We ran r2SCAN meta-GGA on Au₃IrMg₄ [#123] and found that its average Bader charge of Mg is 1.62 e, its average Bader charge of Ir is -1.93 e and its average Bader charge of Au is -1.52 e.

We ran rVV10 on Sn2Pb2S2TeSe [Pm] (+2.4% uniaxial strain along [100], other dimensions held) (remark: without LO-TO splitting) and found that its ω_max(Γ) is 243 cm⁻¹.

When La2Au4InSi3 [P-4m2] is calculated with r2SCAN meta-GGA, the shear elastic modulus is 38.3 GPa, the modulus of elasticity in tension is 103 GPa, the Poisson ratio (ν) is 0.34, the mass density is 10.1 g/cm3, the B is 106 GPa and the elastic anisotropy index Aᵁ is 0.61.

We ran r2SCAN meta-GGA on PtPdIr [#12] and found that its density of states at the Fermi level with spin-orbit coupling is 1.13 per eV per atom.

We ran r2SCAN+SOC on Ta₃S₅ [#1] (remark: The undoped crystal's own electrons and holes change the coefficient by 10 μV/K or more up to 10²⁰ per cm³ at 300 K, up to 10²⁰ at 600 K and up to 10²⁰ at 900 K, and the second set's often at heavier doping and lower temperature too. Those values hang on the overlap, and on giving electrons and holes the same relaxation time. r2SCAN can close a real gap. HSE06 gives these bands no gap) and found that its intrinsic Seebeck coefficient at room temperature with DOS scattering is 26 μV K⁻¹, its intrinsic Seebeck coefficient at 600 K with DOS scattering is 42 μV K⁻¹ and its intrinsic Seebeck coefficient at 900 K with DOS scattering is 52 μV K⁻¹.

We ran HSE06+SOC on holes in the valence band of ordered Mg₀.₅Zn₀.₅S [#8] and found that its maximum PF/τ at room temperature is 19 ×10¹⁰ W/(m K² s), its maximum PF/τ at 600 K is 49 ×10¹⁰ W/(m K² s) and its maximum PF/τ at 900 K is 73 ×10¹⁰ W/(m K² s).

We ran r2SCAN meta-GGA on Pt₃Zr₂ [#63] and found that its enthalpy of formation is -1.14 eV/atom.

When Li3MoO3F3 [R3] (+2% biaxial strain in the (0001) plane) is calculated with DFT (PBEsol), the lowest Γ-point phonon frequency excluding acoustic modes (imaginary reported as negative) is 145.7 cm⁻¹, the orientationally averaged electronic relative permittivity εr,∞ is 2.955, the directionally averaged long-wavelength refractive index is 1.719 and the refractive index difference ne − no is -0.133.

When InY₄AsTe₂ [#10] is calculated with r2SCAN+rVV10, the bulk resistivity times mean free path along the axis where the product is largest is 52.1 ×10⁻¹⁶ Ω m².

We ran r2SCAN meta-GGA on GaFe₂Zr₂ [#127] and found that its molecular-field ordering temperature is 1320 K, its Curie–Weiss θ is 1320 K and its magnon band width is 751 meV.

When KNa2UF6 [R3] is calculated with r2SCAN+U, the density of states effective mass for electrons is 0.39 m_e, the conduction-band effective DOS at room temperature is 6.1e+18 cm⁻³, the CB1–CB2 separation within the CBM spin channel is 1.32 eV, the energy separation to the opposite-spin conduction band minimum is 0.14 eV, the effective hole mass for density of states calculations is 33 m_e and the valence band effective density of states Nv at room temperature is 4.7e+21 cm⁻³.

When beta-molybdenum disilicide (+2.4% isotropic strain within the (10-10) plane) is calculated with BEEF-vdW, the lowest Γ-point phonon frequency excluding acoustic modes (imaginary reported as negative) is 186.6 cm⁻¹.